First-principles data

[DFT-PBEsol] ZnTl2Y3 in P-3m1, trigonal: energy of formation = -0.42 eV per atom